Computed values

[r2SCAN+rVV10] Rb2LiTiSb2 (space group Ibam, orthorhombic): formation energy = -0.67 eV per atom
[r2SCAN with HSE06 band edges] SrWO4 (space group P4/nbm), C on O's site, in the growth that favours it most: E_form (EF at midgap) = 3.47 eV
[r2SCAN+SOC] AuScSnTe3 (space group P21/m, monoclinic) (remark: The undoped crystal's own electrons and holes change the coefficient by 10 μV/K or more up to 10¹⁹ per cm³ at 600 K and up to 10²⁰ at 900 K, and the second set's often at heavier doping and lower temperature too. Those values hang on the gap, and on giving electrons and holes the same relaxation time. r2SCAN usually makes a gap too narrow. HSE06 gives these bands a gap of 0.54 eV): intrinsic σ/τ along the most conductive axis at room temperature = 0.019 ×10¹⁸ per Ω m s, intrinsic σ/τ along the most conductive axis at 600 K = 0.76 ×10¹⁸ per Ω m s, intrinsic σ/τ along the most conductive axis at 900 K = 3.5 ×10¹⁸ per Ω m s, second-largest eigenvalue of the σ/τ tensor at zero doping and 300 K = 0.017 ×10¹⁸ per Ω m s, second-largest eigenvalue of the σ/τ tensor at zero doping and 600 K = 0.74 ×10¹⁸ per Ω m s, second-largest eigenvalue of the σ/τ tensor at zero doping and 900 K = 2.9 ×10¹⁸ per Ω m s
[r2SCAN+U] Ni2InSbO6 (space group R3, rhombohedral): elastic shear modulus = 84 GPa, modulus of elasticity in tension = 218 GPa
[r2SCAN+SOC] CaLaAgF6 (space group P3, trigonal), holes (remark: The holes are so heavy that they may hop rather than move in bands, which the calculation assumes): absolute Seebeck coefficient S(T = 900 K) at doping level N = 1e+18 cm⁻³ = 850 μV K⁻¹, absolute Seebeck coefficient S(T = 900 K) at doping level N = 1e+19 cm⁻³ = 651 μV K⁻¹, absolute Seebeck coefficient S(T = 900 K) at doping level N = 1e+20 cm⁻³ = 453 μV K⁻¹, absolute Seebeck coefficient S(T = 900 K) at doping level N = 1e+21 cm⁻³ = 253 μV K⁻¹
[DFT-HSE06] BaMg2Sb2 (space group P-3m1, trigonal), Ba self-interstitial (remark: further charges may be stable): ε(+2/+1) − Ev = 1.27 eV, Ec − ε(+2/+1) = 0.09 eV, ε(+1/0) − Ev = 1.34 eV, Ec − ε(+1/0) = 0.02 eV
[DD-RSH-CAM] olivine-type Mg2SiS4, Si antisite on the S site, site 8d at 0.17 0.52 0.25 (remark: further charges may be stable): ε(+4/+2) − Ev = 1.09 eV, Ec − ε(+4/+2) = 3.70 eV, ε(+2/+1) − Ev = 2.03 eV, Ec − ε(+2/+1) = 2.76 eV, ε(+1/0) − Ev = 2.44 eV, Ec − ε(+1/0) = 2.35 eV
[DFT-r2SCAN] BaMn2Sn2 (space group I4/mmm, tetragonal) (remark: may be too low, without LO-TO splitting): upper limit of the phonon spectrum = 189 cm-1
[r2SCAN+rVV10] Im-3m Ta(110) on P63/mmc Cr2AlC(10-10): work of separation W_sep = 3.51 J/m2, shortest interfacial contact distance = 2.13 Å, contact potential across the interface = 0.47 eV
[r2SCAN+rVV10] Ba3Ga2As4 (space group C2/m, monoclinic): Ba 5p PDOS per atom integrated over occupied states = 6.0, DOS-weighted average of E − EF over occupied Ba 5p states = -13.54 eV, Ga 4s PDOS per atom integrated over occupied states = 1.1, DOS-weighted average of E − EF over occupied Ga 4s states = -6.97 eV, Ga 4p PDOS per atom integrated over occupied states = 1.9, As 4s PDOS per atom integrated over occupied states = 1.7
[vdW-DF3-opt2] ordered Zr0.5Ti0.5ZnCuIn (space group P-4m2, tetragonal): mean atomic volume = 16.3 A^3/atom
[r2SCAN+rVV10] TiO2(101) [I41/amd]/wurtzite-derived Zn2PN3(100): work of separation W_sep = 0.818 J/m2, shortest interfacial contact distance = 2.00 Å, potential step due to the interface dipole = 0.104 eV
[r2SCAN+U] Ca3Cu3(PO4)4 (space group P21/c, monoclinic): mean atoms-in-molecules (AIM) basin volume for Ca = 12.2 Å3, mean atoms-in-molecules (AIM) basin volume for Cu = 9.9 Å3, mean atoms-in-molecules (AIM) basin volume for P = 2.8 Å3, mean atoms-in-molecules (AIM) basin volume for O = 15.0 Å3
[r2SCAN with HSE06 band edges] InNbO4 (space group C2/m, monoclinic), substitutional N impurity at the O site, site 4i at 0.25 0 0.65, in the growth that favours it most: ΔEf(q = 0) with the Fermi energy at the VBM = 3.18 eV, ΔEf(q = -1) with the Fermi energy at the VBM = 4.83 eV
[DFT-r2SCAN] HfTi7N8 (space group Fm-3m, cubic): superconducting gap Δ = 2.0 meV, relative variation of the superconducting energy gap Δ = 35 %, London penetration depth λL = 38 nm, coherence length in the superconducting state = 38 nm, phonon-enhanced Sommerfeld coefficient = 28 mJ/(K² mol of formula units), N(EF) for both spins = 0.41 per eV per atom
[DFT-r2SCAN] SrRu2P2 (space group I4/mmm, tetragonal), (001)-oriented surface, half a plane of Sr termination above P: tensile surface stress τ averaged over in-plane directions = 1.0 N/m
[DFT-r2SCAN] Hf (space group P63/mmc, hexagonal): R(450 nm) = 48 %, R(550 nm) = 47 %, R(633 nm) = 56 %, R(650 nm) = 58 %
[DFT-PBEsol] PdPt2Si4 (space group R-3m, rhombohedral): mean atomic volume = 15.8 A^3/atom
[DFT-r2SCAN] La3P2O (space group Pnma, orthorhombic): La 5d PDOS per atom integrated over occupied states = 1.7, DOS-weighted average of E − EF over occupied La 5d states = -3.23 eV, La 4f PDOS per atom integrated over occupied states = 0.2, DOS-weighted average of E − EF over occupied La 4f states = -2.87 eV, P 3p PDOS per atom integrated over occupied states = 3.9, DOS-weighted average of E − EF over occupied P 3p states = -2.56 eV
[DFT-r2SCAN] KGaSi (space group P-6m2, hexagonal): energy above the convex hull = 0.0 meV per atom, cohesive energy Ec = 2.98 eV per atom, ρ = 2.80 g/cc
[DFT-r2SCAN] MgAu2Sn (space group Pm, monoclinic): N(EF) with SOC = 0.33 per eV per atom
[DFT-r2SCAN] Na2ZrGeSe4 (space group P2/m): closest Zr–Se contact distance = 2.68 Å, closest Ge–Se contact distance = 2.78 Å, closest Na–Se contact distance = 2.95 Å
[r2SCAN+rVV10] Sr2PdGa (space group R3m, rhombohedral): elastic shear modulus = 6.6 GPa, modulus of elasticity in tension = 18.2 GPa, Poisson's ratio σ = 0.37, ρ = 4.38 g/cc, bulk modulus B = 19.3 GPa, universal anisotropy = 2.0
[r2SCAN with HSE06 band edges] BaNiO2 (space group Cmcm), F on O's site, in the growth that favours it most: E_form (EF at midgap) = 1.78 eV
[DFT-r2SCAN] cubic diamond (C), pair made of a substitutional Mg dopant and a substitutional Mg dopant (remark: Mg_C–Mg_C(+2) is lower with its parts further apart; Mg_C–Mg_C(+2) may not be converged; a lower state of Mg_C–Mg_C(+2) may be missing): ε(+2/-2) − Ev = 0.99 eV
[DFT-HSE06] ordered Hf0.5Zr0.5O2 (space group Pc, monoclinic), pair made of a substitutional Sr impurity at the Hf site and a substitutional Mg impurity at the Hf site, an ordered alloy (remark: the host may rearrange around Mg_Hf–Sr_Hf(+2); the host may rearrange around Mg_Hf(+1); a lower state of Mg_Hf(+1) may be missing; the host may rearrange around Sr_Hf(+2)): Eb (Fermi level at the host's own trapped hole's level, positive means attraction) = 0.88 eV
[r2SCAN+rVV10] WMoSe2S2 (space group P-3m1): electron effective mass = 0.44 m₀
[DFT-r2SCAN] HfMn4Ga (space group F-43m): ε″ (interband, 3 eV) = 16, ε″ (interband, 5 eV) = 9.5
[DFT-r2SCAN] naquite (FeSi) (remark: the magnetic order is undecided): maximum on-site magnetic moment = 1.50 μB, magnetization = 0.00 T, absolute spin polarisation at the Fermi level = 0.00 %, ferromagnetic stabilization energy relative to the lowest competing magnetic order = -2 meV per magnetic atom; vs experiment: FeSi (phase not stated): saturation moment per atom 0.1 μB (5 K, disordered alloy, per Fe atom, magnetisation measurements)
[r2SCAN+U] ScZrMoO6 (space group P42nm, tetragonal), (100)-oriented surface, O termination above 2 O, from the bulk band edges: surface electron affinity χ = 5.01 eV
[DFT-r2SCAN] Zr2MnRu (space group Fm-3m, cubic): Zr 4d PDOS per atom integrated over occupied states = 3.1, DOS-weighted average of E − EF over occupied Zr 4d states = -2.32 eV, Mn 3d PDOS per atom integrated over occupied states = 5.7, DOS-weighted average of E − EF over occupied Mn 3d states = -2.70 eV, Ru 4d PDOS per atom integrated over occupied states = 7.4, DOS-weighted average of E − EF over occupied Ru 4d states = -2.60 eV
[PBEsol+DMFT] PdNi2InSb (space group P3m1), +3% biaxial strain in the (0001) plane: largest persistent d-electron local moment in the paramagnet = 0.110 μB, largest instantaneous d-electron local moment = 0.993 μB, effective mass enhancement = 1.336